First-principles data

* NaLi2SiF8 in P2/m: DFT (r2SCAN) effective hole mass 15° away from the [10−1] direction 4.6 m₀, effective hole mass 16° away from the [101] direction 12 m₀, effective hole mass parallel to b 22 m₀
* cubic MgAgAuIn in F-43m: DFT (r2SCAN) ε2 at 3 eV excluding the intraband (Drude) term 7.9, ε2 at 5 eV excluding the intraband (Drude) term 2.2
* tetragonal MgIr4Sn6 in I-42m: DFT (r2SCAN) 400–700 nm absorption cross section per volume of a sphere in water in the small-particle limit 8.1 μm²/μm³, 700–1350 nm absorption cross section per volume of a sphere in water in the small-particle limit 5.7 μm²/μm³
* orthorhombic Sr3Pd4As4 in Pmmm: DFT (r2SCAN) Drude plasma frequency 3.23 eV, root-mean-square Fermi velocity 5.49 ×10⁵ m/s, ρλ 27.2 ×10⁻¹⁶ Ω m², smallest intraband plasma frequency 2.69 eV, ωp,max 3.87 eV, product of bulk resistivity and mean free path (ρ0λ) along the optimal axis 19.8 ×10⁻¹⁶ Ω m²